According to optPBE-vdW, tetragonal ZnNiPd$_{6}$ intermetallic (space group P4/mmm) has a cell volume of 118.3 Å³ and a number of formula units Z of 1.
According to DFT-r2SCAN, orthorhombic TiMo$_{4}$Ga$_{2}$ intermetallic (space group Pmm2) has a cell volume of 1058 Å³, a number of formula units Z of 10 and a volume per atom of 15.11 Å³.
At the optB88-vdW level, inverse perovskite InLa$_{3}$N shows a cell volume (5 atoms) of 138.0 Å³.
According to PBE+D3, beta-AgLi (space group Pm-3m) has a cell volume (2 atoms) of 29.75 Å³.
At the HSEsol level, CaV2O6 (space group C2/m) shows a cell volume of 259.7 Å³ and a number of atoms in the cell of 18.
At the MACE-MPA-0 (machine-learned potential) level, orthorhombic lithium scandium indium sulfide Li$_{2}$ScInS$_{4}$ (space group P222$_{1}$) shows a cell volume (Z = 2) of 376.1 Å³.
At the PET-OMat-S (machine-learned potential) level, tetragonal iron aluminum silicide Fe$_{4}$Al$_{3}$Si (space group P4/mmm) shows a cell volume of 91.92 Å³, a number of formula units Z of 1 and a volume per atom of 11.49 Å³.
According to DFT-PBEsol, CaTiPb2O6 (space group F-43m) has a cell volume (Z = 4) of 529.4 Å³.